GeO₂ in Pa3̄, carriers: electrons
functional: full matrix elements in PBEsol, on HSE06's bands
mobility of electrons from a full-matrix-element calculation: 630 cm²/(V s)

Mg3ZnO4 in Pm-3m
functional: full matrix elements in PBEsol, on HSE06's bands
mobility of electrons from a full-matrix-element calculation: 290 cm²/(V s)